Calculated properties

barium fluorotitanate (space group R3̄m, #166), electrons as charge carriers | HSE06 with spin–orbit coupling (remark: The electrons are so heavy that they may hop rather than move in bands, which the calculation assumes) | Seebeck coefficient at 300 K (doping 1e+18 per cm³): -776 μV/K | Seebeck coefficient at 300 K (doping 1e+19 per cm³): -578 μV/K | Seebeck coefficient at 300 K (doping 1e+20 per cm³): -380 μV/K | Seebeck coefficient at 300 K (doping 1e+21 per cm³): -185 μV/K
Y₃Mg₂Sb₃O₁₄ (space group R3̄m, #166), electrons as charge carriers | HSE06 with spin–orbit coupling | Seebeck coefficient at 300 K (doping 1e+18 per cm³): -376 μV/K | Seebeck coefficient at 300 K (doping 1e+19 per cm³): -188 μV/K | Seebeck coefficient at 300 K (doping 1e+20 per cm³): -57 μV/K
Ag₂GaAlO₄ (space group I4̄, #82), p-type transport | HSE06 with spin–orbit coupling | Seebeck coefficient at 300 K (doping 1e+18 per cm³): 770 μV/K | Seebeck coefficient at 300 K (doping 1e+19 per cm³): 572 μV/K | Seebeck coefficient at 300 K (doping 1e+20 per cm³): 374 μV/K | Seebeck coefficient at 300 K (doping 1e+21 per cm³): 179 μV/K
Tl₂CdSnTe₄ (space group I4̄2m, #121), p-type transport | r2SCAN with spin–orbit coupling (remark: The undoped crystal's own electrons and holes change the coefficient by 10 μV/K or more up to 10¹⁸ per cm³ at 600 K and up to 10¹⁹ at 900 K, and the second set's often at heavier doping and lower temperature too. Those values, of which some even have their sign reversed, hang on the gap, and on giving electrons and holes the same relaxation time. r2SCAN usually makes a gap too narrow. HSE06 gives these bands a gap of 0.68 eV) | Seebeck coefficient at 300 K (doping 1e+18 per cm³): 408 μV/K | Seebeck coefficient at 300 K (doping 1e+19 per cm³): 216 μV/K | Seebeck coefficient at 300 K (doping 1e+20 per cm³): 69 μV/K | Seebeck coefficient at 300 K (doping 1e+21 per cm³): 35 μV/K